DFT results

- Al5Zn3La2 in P-4m2, tetragonal: DFT (r2SCAN) energy above the ground-state hull 33 meV/atom, cohesive energy (E_coh) 3.48 eV per atom, Fermi-level density of states 0.22 per eV per atom, Sommerfeld constant without mass enhancement 5.2 mJ/(mol K²), density 5.01 g/cm³